Crystal & Symmetry & Theory & Remark & Result \\
\hline
NaZnAl2N3 & C2/m & r²SCAN & - & unit cell volume (28 atoms) 354.2 Å³ \\
Ag$_{5}$FCl$_{4}$ & I4/mmm & PBEsol & - & unit cell volume (Z = 2) 407.2 Å³; volume per atom 20.36 Å³ \\
Ba$_{2}$PbTiO$_{6}$ & Fm$\bar{3}$m & r²SCAN & - & volume of the conventional unit cell 565.2 Å³; number of formula units Z 4 \\
Fe$_{2}$Zr$_{3}$Si$_{4}$ & C2/m & r²SCAN & - & volume of the conventional unit cell 275.9 Å³; number of atoms in the cell 18; volume per atom 15.33 Å³ \\
ordered Zr$_{0.5}$Ti$_{0.5}$S$_{2}$ & P$\bar{4}$m2 & PBE & - & unit-cell volume (6 atoms) 117.6 Å³ \\
GaCuOS & R$\bar{3}$m & PBEsol & - & unit cell volume (hexagonal axes) 304.7 Å³; number of atoms in the cell 24 \\
RbLiPr$_{2}$H$_{6}$ & P4/nmm & PBE & - & unit cell volume 328.6 Å³; number of formula units Z 2 \\
ScInZnSe3 & Cmcm & PBEsol & - & cell volume 560.8 Å³; number of formula units Z 4 \\
Hg$_{2}$SeTe & P3m1 & LDA & - & volume of the unit cell 122.5 Å³; number of formula units Z 1 \\
CeIr$_{3}$ & R$\bar{3}$m & PBE & - & unit cell volume (hexagonal axes) 651.2 Å³; number of atoms in the cell 36 \\
Ti$_{2}$Mo$_{5}$ & C2/m & EAM (force field) & - & unit-cell volume (Z = 2) 225.1 Å³ \\
HfZr$_{2}$S$_{4}$Se$_{2}$ & Cm & r²SCAN+D3(BJ) & - & unit-cell volume 424.8 Å³; number of atoms in the cell 18; volume per atom 23.60 Å³ \\
Ni2RhPt & P4/mmm & r²SCAN & - & unit-cell volume 51.12 Å³; number of atoms in the cell 4; volume per atom 12.78 Å³ \\
Mg$_{2}$NiAu$_{3}$ & R$\bar{3}$m & r²SCAN & - & volume of the unit cell (hexagonal axes, Z = 3) 314.0 Å³ \\
LaCoSn & P4/nmm & r²SCAN & doubtful & unit-cell volume (Z = 2) 149.7 Å³ \\
In$_{5}$Ga$_{3}$Sb$_{8}$ & I$\bar{4}$m2 & HSE06 & - & volume of the unit cell 1041 Å³; number of formula units Z 2 \\
Heusler Ru$_{2}$MnGa & - & r²SCAN & - & volume of the conventional unit cell 211.5 Å³; number of formula units Z 4; volume per atom 13.22 Å³ \\
Sr$_{2}$FeOsO$_{6}$ & I4/mmm & PBE & - & unit-cell volume (Z = 2) 252.1 Å³ \\
Hg$_{7}$Se$_{3}$Te$_{4}$ & R3m & HSE06 & - & volume of the conventional unit cell (hexagonal axes) 1377 Å³; number of atoms in the cell 42 \\
CoAg$_{6}$Al & P4/mmm & PBEsol & - & volume of the unit cell (Z = 1) 125.2 Å³ \\
orthorhombic RbBF4 & Pnma & HSE06 & - & cell volume V (Z = 4) 386.4 Å³ \\
La$_{2}$Fe$_{2}$P$_{2}$N & C2/m & PET-OMat-S (machine-learned potential) & - & cell volume V (Z = 2) 233.5 Å³ \\
Cu$_{3}$Sn$_{2}$Ta$_{2}$O$_{12}$ & Pn$\bar{3}$ & r²SCAN+U & - & unit cell volume 434.3 Å³; number of formula units Z 2 \\
Li6AsPO8 & P23 & PBEsol & - & unit cell volume (Z = 1) 158.3 Å³; volume per atom 9.892 Å³ \\
AuCuAl & P3m1 & PBEsol & - & unit cell volume 43.28 Å³; number of formula units Z 1 \\
Ba2TaNbO6 & Fm-3m & r²SCAN+rVV10 & - & cell volume V (40 atoms) 546.0 Å³; volume per atom 13.65 Å³ \\
NaBa$_{2}$YTi$_{4}$O$_{12}$ & P2/c & HSE06 & - & cell volume V (40 atoms) 622.8 Å³; volume per atom 15.57 Å³ \\
Ni$_{3}$PdZn$_{4}$ & I4/mmm & r²SCAN & - & volume of the conventional unit cell 195.7 Å³; number of formula units Z 2; volume per atom 12.23 Å³ \\
GaNH$_{2}$ & P3m1 & r²SCAN+D4 & - & cell volume V (4 atoms) 40.60 Å³ \\
Ag$_{3}$BiSe$_{4}$ & P$\bar{4}$3m & HSE06 & - & cell volume (8 atoms) 228.2 Å³; volume per atom 28.52 Å³ \\
ordered Al0.125In0.125Ga0.75N & P1 & MACE-MPA-0 (machine-learned potential) & - & volume of the conventional unit cell 192.3 Å³; number of atoms in the cell 16 \\
Mg2YVO6 & Cc & PET-OMat-S (machine-learned potential) & - & unit cell volume 513.3 Å³; number of atoms in the cell 40 \\